{"formula": "Re2Zn4Te3O20", "sg": "P-3", "xc": "r²SCAN+rVV10", "volume of the unit cell (Z = 1) [Å³]": 360.5}
{"formula": "AuSr2As", "sg": "Fm-3m", "xc": "optB88-vdW", "volume of the unit cell [Å³]": 440.3, "number of atoms in the cell": 16, "volume per atom [Å³]": 27.52}